Computed values

According to r2SCAN+rVV10, monoclinic LiSnN<sub>3</sub>H<sub>6</sub> (P2<sub>1</sub>/c) has a hole density of states mass of 7.8 m_e, an effective density of valence states at 300 K of 5.4e+20 per cm³ and a distance to the next valence band of 0.00 eV.
At the r2SCAN level, hexagonal Ga<sub>3</sub>PdCa<sub>3</sub>Si<sub>2</sub> (P-62m) shows an interband ε2 (0.5 eV) of 16, an interband ε2 (0.75 eV) of 16, an interband ε2 (1 eV) of 21, an interband ε2 (1.25 eV) of 32, an interband ε2 (1.5 eV) of 30 and an interband ε2 (2 eV) of 26.
According to r2SCAN+rVV10 shifted to the HSE06 gap, Sr6Sb3P (P21/c) has a calculated onset above band gap of 0.19 eV, an onset of direct absorption at 10 per μm of 2.03 eV, a direct absorption at 589 nm of 14 per μm and an efficiency of an ideal solar cell 0.5 μm thick by direct absorption of 27.1 %.
At the MS-PBEl level, rhombohedral Mo<sub>3</sub>CrZrTa (R3m) (remark: doubtful: the average over energy may be far from the value at the Fermi level itself, and can even change the other way) shows a density of states within about 0.2 eV of the Fermi level of 0.610 states/eV per atom.
At the r2SCAN level, tetragonal CdMgGe<sub>2</sub>P<sub>4</sub> (I-4) shows a hole Frohlich coupling of 0.226, a hole polaron binding of 9.9 meV and a mean longitudinal polar phonon of 44 meV.
At the r2SCAN+U level, monoclinic CrCu<sub>3</sub>Tl<sub>2</sub>F<sub>12</sub> (C2/m) shows a site moments (Cr) of 2.33 μB.
At the r2SCAN+U+rVV10 level, monoclinic C<sub>6</sub>H<sub>13</sub>Cl<sub>2</sub>Fe<sub>2</sub>NO<sub>11</sub> (Cc) shows a field gradient Vzz (N) of 1.76 ×10²¹ V/m², a field gradient's asymmetry (N) of 0.30, a quadrupole coupling size (N) of 0.869 MHz and a highest NQR line (N) of 0.716 MHz.
At the r2SCAN level, orthorhombic Na<sub>2</sub>GeBr<sub>4</sub> (Cmmm) (cell parameters taken from Na<sub>2</sub>SnBr<sub>4</sub>) shows a lowest optical phonon at the zone centre (negative if imaginary) of -83.61 cm⁻¹, a mean electronic relative permittivity of 3.433 and a long-wavelength refractive index (mean over directions) of 1.853.
At the r2SCAN and r2SCAN+rVV10 level, orthorhombic CuLaBaTe<sub>3</sub> (Cmcm) shows a highest polar longitudinal frequency of 180 cm-1.
At the r2SCAN+rVV10 level, orthorhombic AgYBaSe<sub>2</sub>S (Cmcm) (at T = 300 K) shows a frequency below which heat is carried (50%) of 42 cm-1 and a frequency below which heat is carried (90%) of 112 cm-1.
According to r2SCAN, Nb2Pt3 (Immm) has a unscreened plasma energy of free electrons of 6.02 eV, a least unscreened plasma energy over polarisations of 4.01 eV, a lowest plasmon of 13.20 eV, a sunlight absorbed by an opaque piece of 39 %, a daylight through a 10 nm film of 21 % and a width of hyperbolic range of 0.00 eV.
At the GW (G₀W₀@r2SCAN) level, tetragonal samarium orthovanadate (I4<sub>1</sub>/amd) (remark: 4f levels left out) shows a calculated least direct gap of 5.25 eV, a quasiparticle weight at valence top of 0.75 and a quasiparticle weight at conduction bottom of 0.77.
At the r2SCAN level, orthorhombic magnesium hafnate (Pnma) shows a hole mass (along a) of 0.74 m_e, a hole mass (along b) of 1.0 m_e and a hole mass (along c) of 2.2 m_e.
At the r2SCAN level, a (001) slab of monoclinic Sc<sub>2</sub>KTe<sub>4</sub> (P2/m) shows a work function of 2.92 eV.
According to r2SCAN+rVV10, triclinic SnInSe<sub>3</sub> (P-1) has an elastic constant (C45) of -0.4 GPa, an elastic constant (C46) of 1.3 GPa and an elastic constant (C56) of -0.9 GPa.
At the PET-OMAD-S+D3(BJ) (machine-learned potential) level, orthorhombic GaSc<sub>4</sub>YN<sub>6</sub> (Pmmm) shows a shear modulus (Hill average) of 143.0 GPa, a Young's modulus (Hill average) of 347.0 GPa, a Poisson's ratio (Hill average) of 0.213, a longitudinal speed of sound in a polycrystal of 8.659 km/s, a transverse speed of sound in a polycrystal of 5.227 km/s and an elastic Debye temperature of 769.7 K.
According to r2SCAN+U, Ni2FeAsO6 (R3) (at 300 K) has a cubic forces at classical thermal displacements percent of harmonic of 13, a four phonon percent of heat carrying phonons scattering of 4 and a tunnelling percent of conductivity of 2.
At the r2SCAN level, CePaSe2 (R-3m) shows a volume of 25.8 Å³ per atom.
At the r2SCAN level, tetragonal Ga<sub>2</sub>MnZr (P4/mmm) shows a resistivity times mean free path along worst axis of 24.2 ×10⁻¹⁶ Ω m².
At the r2SCAN+U level, Y2MnGe4O12 (Cmme, orthorhombic) shows an energy above hull of 6 meV/atom and a density of 4.84 g/cm³.
At the r2SCAN+rVV10 level, trigonal MoWTe<sub>2</sub>Se<sub>2</sub> (P3m1) (at T = 600 K) shows a median speed (heat carriers along the best direction) of 2.1 km/s and a median lifetime (heat carriers along the best direction) of 19 ps.
According to r2SCAN, the 119Sn nuclear gamma resonance (NGR) spectrum of tetragonal SnIn<sub>2</sub>Mg<sub>5</sub> (I4/mmm) has an isomer shift against CaSnO3 or SnO2 (Sn) of 2.06 mm/s, a quadrupole splitting (Sn) of -0.29 mm/s, a field gradient Vzz (Sn) of 3.51 ×10²¹ V/m² and a field gradient's asymmetry (Sn) of 0.00.
At the r2SCAN level, trigonal IrCaAsO<sub>6</sub> (P-31c) (remark: has imaginary modes) shows a most imaginary phonon frequency of -109 cm-1.
At the r2SCAN level, tetragonal Ru<sub>4</sub>HfY<sub>3</sub> (P4/mmm) shows a unscreened plasma energy of free electrons of 5.90 eV, a least unscreened plasma energy over polarisations of 5.18 eV, a lowest plasmon of 11.75 eV, a plasmonic quality −ε1/ε2 at 633 nm of 0.05, a sunlight absorbed by an opaque piece of 43 % and a daylight through a 10 nm film of 35 %.
According to r2SCAN, Ca2Ag2Sn (P4/mbm) has a wavelength (dip in reflectance) of 480 nm and a reflectance (dip in reflectance) of 52 %.
According to r2SCAN, Sc2CuIn8 (P4/mmm) has a shear modulus of 19.9 GPa, a Young's modulus of 54.3 GPa, a Poisson ratio of 0.36, a density of 7.27 g/cm³, a hydrostatic bulk modulus of 66.2 GPa and a universal anisotropy index of 0.36.
According to r2SCAN+rVV10, Sr6In2ON (Fm-3m) has a mean Bader charge (Sr) of 1.31 e, a mean Bader charge (In) of -2.11 e, a mean Bader charge (O) of -1.57 e and a mean Bader charge (N) of -2.04 e.
According to r2SCAN+rVV10, triclinic C<sub>9</sub>H<sub>12</sub>Br<sub>2</sub>CuN<sub>4</sub>O<sub>3</sub> (P-1) has an electron mass (along a) of 17 m_e.
According to r2SCAN, Fe3Rh4Al (Pmmm) has a mean Bader charge (Fe) of 0.68 e, a mean Bader charge (Rh) of -1.01 e and a mean Bader charge (Al) of 2.01 e.
According to r2SCAN+rVV10, monoclinic MnSbSe<sub>4</sub> (C2/m) has a formation energy of -0.42 eV per atom.
At the r2SCAN+U level, monoclinic IrFeO<sub>4</sub> (P2/c) shows a volume of 10.4 Å³ per atom.
According to r2SCAN + spin-orbit coupling, electrons in Ba2SrCaSb2O (Immm) (remark: The undoped crystal's own electrons and holes change the coefficient by 10 μV/K or more up to 10¹⁸ per cm³ at 900 K, and the second set's often at heavier doping and lower temperature too. Those values hang on the gap, and on giving electrons and holes the same relaxation time. r2SCAN usually makes a gap too narrow. HSE06 gives these bands a gap of 0.76 eV) has a Seebeck coefficient at 900 K (doping 1e+18 per cm³) of -227 μV/K, a Seebeck coefficient at 900 K (doping 1e+19 per cm³) of -280 μV/K and a Seebeck coefficient at 900 K (doping 1e+20 per cm³) of -124 μV/K.